r2SCAN+rVV10 run on orthorhombic Bi3ScSr [#57] finished: unit cell volume (20 atoms) = 630.2 Å³, volume per atom = 31.51 Å³